Computed values

With HSE06, we obtain for a configurationally random alloy of Ti0.875Ir0.125O2 [Pbca, orthorhombic] a theoretical band gap of 1.44 eV.
Calculations on Au6In5Bi [R32, rhombohedral] (uniaxial strain ∥ [1-100]: +3%) with LDA yield a theoretical band gap of 0.00 eV.
Calculations on KAgSe [Cmcm, orthorhombic] with HSE06 yield a theoretical band gap of 2.52 eV.
Calculations on MgSnSi2O6 [R3] with PBEsol+D3(BJ) yield a theoretical band gap of 2.98 eV.
With HSE06, we obtain for Na4BiPu3S8 [R-3m, rhombohedral] a theoretical band gap of 2.61 eV.
With HSE06, we obtain for NaAl5Ti2O12 [Pbam] a theoretical band gap of 4.50 eV.
With HSE06, we obtain for ZnV2Te2O10 [P-1] a theoretical band gap of 3.09 eV.
Calculations on BaCaGeS4 [P21/m] with r2SCAN+rVV10 yield a theoretical band gap of 2.81 eV.
With HSE06, we obtain for CaSbO2I [Cmcm, orthorhombic] a theoretical band gap of 3.56 eV.
Calculations on C7H16F3NO3S [P-1, triclinic] (pressure: 1 GPa) with HSE06+D3 yield a theoretical band gap of 8.13 eV.
With HSEsol, we obtain for aluminum antimonide (AlSb) a theoretical band gap of 1.68 eV. When it is measured, the band gap is 1.65 eV (300 K).
With HSE06, we obtain for aluminum monoxycarbide (Al2CO) [P-4m2, tetragonal] (biaxially strained by +1.5% in the (001) plane) a theoretical band gap of 2.17 eV.